Simulation summary

Calculations on TcIr$_3$ in P6$_3$/mmc with r2SCAN yield a charge-current spin polarization P$_j$ (majority spin positive) of 0.00 %, a min. plasma freq. over all directions of 6.57 eV, an ω$_p$ (maximum over directions) of 7.09 eV, an electron mean free path–resistivity product λρ_0 of 6.2 10⁻¹⁶ Ω m², a resistivity times electron mean free path along the axis where the product is smallest of 5.2 10⁻¹⁶ Ω m² and a resistivity–mean free path product along the least favorable axis of 6.8 10⁻¹⁶ Ω m².

With r2SCAN, we obtain for L21 CuAuZn$_2$ a charge-current spin polarization P$_j$ (majority spin positive) of 0.00 %, a min. plasma freq. over all directions of 9.37 eV, an ω$_p$ (maximum over directions) of 9.37 eV, an electron mean free path–resistivity product λρ_0 of 8.1 10⁻¹⁶ Ω m², a resistivity times electron mean free path along the axis where the product is smallest of 8.1 10⁻¹⁶ Ω m² and a resistivity–mean free path product along the least favorable axis of 8.1 10⁻¹⁶ Ω m².